DFT results

- rock-salt LuSe (space group Fm-3m): r²SCAN absorptive part of the interband relative permittivity at 0.5 eV 8.4, absorptive part of the interband relative permittivity at 0.75 eV 4.2, absorptive part of the interband relative permittivity at 1 eV 3.4, absorptive part of the interband relative permittivity at 1.25 eV 2.8, absorptive part of the interband relative permittivity at 1.5 eV 2.4, absorptive part of the interband relative permittivity at 2 eV 2.5
- SrLa2Ag2Al7 (space group R-3m): r²SCAN absorptive part of the interband relative permittivity at 0.5 eV 42, absorptive part of the interband relative permittivity at 0.75 eV 38, absorptive part of the interband relative permittivity at 1 eV 35, absorptive part of the interband relative permittivity at 1.25 eV 34, absorptive part of the interband relative permittivity at 1.5 eV 36, absorptive part of the interband relative permittivity at 2 eV 28
- TaCuZn2 (space group P4mm): r²SCAN absorptive part of the interband relative permittivity at 3 eV 19, absorptive part of the interband relative permittivity at 5 eV 11
- Pd8In2Bi (space group P4/mmm): r²SCAN absorptive part of the interband relative permittivity at 3 eV 9.9, absorptive part of the interband relative permittivity at 5 eV 5.4
- Ni2Sc3B2N3 (space group I4/mmm): r²SCAN absorptive part of the interband relative permittivity at 3 eV 9.3, absorptive part of the interband relative permittivity at 5 eV 6.0
- Zr2Ni2Al (space group P4/mbm): r²SCAN absorptive part of the interband relative permittivity at 3 eV 20, absorptive part of the interband relative permittivity at 5 eV 9.6
- ScRhGa (space group Pnma): r²SCAN absorptive part of the interband relative permittivity at 3 eV 15, absorptive part of the interband relative permittivity at 5 eV 8.7
- Ba3Sn9Bi2 (space group Immm): r²SCAN absorptive part of the interband relative permittivity at 0.5 eV 73, absorptive part of the interband relative permittivity at 0.75 eV 48, absorptive part of the interband relative permittivity at 1 eV 40, absorptive part of the interband relative permittivity at 1.25 eV 31, absorptive part of the interband relative permittivity at 1.5 eV 31, absorptive part of the interband relative permittivity at 2 eV 28
- Sr2Pt5B4 (space group C2/m): r²SCAN absorptive part of the interband relative permittivity at 3 eV 11, absorptive part of the interband relative permittivity at 5 eV 5.6
- TiNbMoZn (space group P4mm): r²SCAN absorptive part of the interband relative permittivity at 0.5 eV 60, absorptive part of the interband relative permittivity at 0.75 eV 47, absorptive part of the interband relative permittivity at 1 eV 39, absorptive part of the interband relative permittivity at 1.25 eV 33, absorptive part of the interband relative permittivity at 1.5 eV 32, absorptive part of the interband relative permittivity at 2 eV 24
- Ti3AsN (space group Cmcm): r²SCAN absorptive part of the interband relative permittivity at 3 eV 12, absorptive part of the interband relative permittivity at 5 eV 12
- La2Pd4Al3Si (space group P-4m2): r²SCAN absorptive part of the interband relative permittivity at 3 eV 6.0, absorptive part of the interband relative permittivity at 5 eV 6.6